C10H8O2 (P-1) by r2SCAN+rVV10 => unit cell volume (40 atoms) 370.0 Å³
orthorhombic SrIn₂O₄ (Pnma) by SCAN => unit cell volume (28 atoms) 369.6 Å³
Ca2Rh3Zn (R-3m) by r2SCAN => unit cell volume (hexagonal axes, Z = 3) 317.3 Å³
hexagonal FePtSb (P6̄2m) by MACE-MPA-0 (machine-learned potential) => unit cell volume 154.2 Å³, number of atoms in the cell 9, volume per atom 17.14 Å³
orthorhombic Pt₅In₂ (Cccm) by r2SCAN => unit cell volume (28 atoms) 478.0 Å³, volume per atom 17.07 Å³
SnReCl6 (P-3) by r2SCAN+rVV10 => unit cell volume (16 atoms) 440.8 Å³, volume per atom 27.55 Å³
Rb2PdAu2(CN)4 (P-1) by r2SCANh => unit cell volume (26 atoms) 534.0 Å³
hexagonal La₂RuIr₃ (P6₃/mmc) by r2SCAN => unit cell volume 227.8 Å³, number of formula units Z 2, volume per atom 18.98 Å³
orthorhombic BaY₄Ge₅ (Cmcm) by r2SCAN => unit cell volume (40 atoms) 1040 Å³
orthorhombic Li₅AgCu (Imm2) by HSE06 => unit cell volume 228.0 Å³, number of atoms in the cell 14, volume per atom 16.28 Å³
monoclinic RbCrCl₃ (C2/c) by r2SCAN+rVV10 => unit cell volume 513.2 Å³, number of formula units Z 4
triclinic Sr₂Pb₄O₄Br₃Cl (P1) by r2SCAN+rVV10 => unit cell volume 350.5 Å³, number of formula units Z 1